Sc2RhNi in P4/mmm; MACE-MPA-0 (machine-learned potential); lowest zone-center optical phonon frequency (negative if imaginary) 118.1 cm⁻¹
ordered BeTe0.5Se0.5 in I-42d; r²SCAN; calculated density 4.71 g cm⁻³; E_compound − E_competing phases 28 meV per atom; atomisation energy per atom 3.77 eV atom⁻¹
HfAu8 in P-31m, (0001) surface plane; r²SCAN; surface formation energy 0.69 J m⁻²
InSbS3 in Pnma; r2SCAN+rVV10; mass-specific isochoric heat capacity at 298 K 0.346 J/g·K